## Co4NiIn5 [P4/mmm]
r2SCAN results
maximum integrated spin magnetization within an atomic sphere: 1.24 Bohr magnetons

## cesium potassium copper fluoride CsK<sub>2</sub>CuF<sub>6</sub> [P2<sub>1</sub>/c]
r2SCAN results
K quadrupolar coupling magnitude: 3.12 MHz
position of the highest-frequency peak in the potassium NQR spectrum: 1.65 MHz
EFG tensor eigenvalue V<sub>zz</sub> for Cu: 0.60 ×10²¹ V/m²
EFG asymmetry (Cu): 0.89
Cu quadrupolar coupling magnitude: 3.17 MHz
position of the highest-frequency peak in the copper NQR spectrum: 1.78 MHz

## intermetallic CrRu<sub>6</sub>Ga<sub>5</sub> [Immm]
r2SCAN results
ΔH<sub>f</sub>: -0.30 eV/atom

## intermetallic Ti<sub>4</sub>MoIn<sub>3</sub> [P4/mmm]
r2SCAN results
3d orbital population per Ti atom (occupied states): 2.9
E<sub>F</sub>-referenced center of mass of the occupied Ti 3d partial DOS: -1.50 eV
4d orbital population per Mo atom (occupied states): 5.5
E<sub>F</sub>-referenced center of mass of the occupied Mo 4d partial DOS: -2.01 eV
5s orbital population per In atom (occupied states): 1.1
E<sub>F</sub>-referenced center of mass of the occupied In 5s partial DOS: -6.31 eV

## HgCdOSe [Pca2<sub>1</sub>]
HSE06 results
computed direct gap E<sub>g</sub>^dir: 0.34 eV
computed band gap with SOC: 0.16 eV
computed direct band gap with SOC: 0.24 eV

## SiTeS [P21/c]
r2SCAN+rVV10 results
energy above the convex hull: 28 meV/atom
atomisation energy per atom: 3.86 eV/atom
mass density: 3.57 g/cc
E<sub>form</sub> (SOC): -0.385 eV/atom

## ErCoGe [Pnma]
r2SCAN results
4p orbital population per Ge atom (occupied states): 3.2
E<sub>F</sub>-referenced center of mass of the occupied Ge 4p partial DOS: -3.07 eV

## Al<sub>2</sub>S<sub>2</sub>Se [I4<sub>1</sub>md], neutral aluminum-site vacancy, 40 atoms per supercell
r2SCAN results
net spin magnetic moment per cell: 1 Bohr magnetons
largest local magnetic moment (spin contribution): 0.323 Bohr magnetons

## zinc selenite [Pnma], carbon on the oxygen site, position 8d, fractional coordinates 0.19, 0.08, 0.37, growth limit with the lowest E<sub>form</sub> for this defect
r2SCAN with HSE06 band edges results
remark: further charges may be stable
ΔH<sub>f</sub> (E<sub>F</sub> = E<sub>VBM</sub> + E<sub>g</sub>/2): 7.04 eV

## NbSbO4 [P-1]
r2SCAN results
B/G: 1.66
compressional wave velocity: 4.57 km s⁻¹
transverse sound velocity: 2.64 km s⁻¹
average sound velocity: 2.93 km s⁻¹
Debye temp.: 363 K
theoretical minimum κ<sub>L</sub>: 0.95 W m⁻¹ K⁻¹

## Fe4OF7 [P21]
r2SCAN+U results
3d orbital population per Fe atom (occupied states): 6.0
occupied Fe 3d band centre relative to the VBM: -4.17 eV
2p orbital population per O atom (occupied states): 5.2
occupied O 2p band centre relative to the VBM: -3.32 eV
2p orbital population per F atom (occupied states): 5.7
occupied F 2p band centre relative to the VBM: -5.69 eV

## SrHfGeO<sub>5</sub> [C2/c], conduction electrons
r2SCAN with spin–orbit coupling results
thermopower S with 1e+18 carriers/cm³ at room temperature: -392 μV/K
thermopower S with 1e+19 carriers/cm³ at room temperature: -202 μV/K
thermopower S with 1e+20 carriers/cm³ at room temperature: -64 μV/K

## ordered Rb<sub>0.5</sub>Cs<sub>0.25</sub>K<sub>0.25</sub>AgTe [C2/m]
DD-RSH-CAM results
computed band gap: 1.67 eV

## NaNpI4 [C2/m]
r2SCAN+rVV10 results
local magnetic moment on Np: 3.83 Bohr magnetons

## Ca3NpN4 [I4/mmm]
r2SCAN results
energy above the convex hull: 0.0 meV/atom
atomisation energy per atom: 5.14 eV/atom
mass density: 5.90 g/cc
E<sub>form</sub> (SOC): -1.434 eV/atom

## intermetallic EuAlSn [P6<sub>3</sub>/mmc], 151Eu Mössbauer resonance
r2SCAN results
mean isomer shift δ with respect to EuF<sub>3</sub>: -10.3 mm/s